Computed values

* Ta4Al3 (P6/mmm): DFT (r2SCAN) atomic volume 16.6 Å^3/atom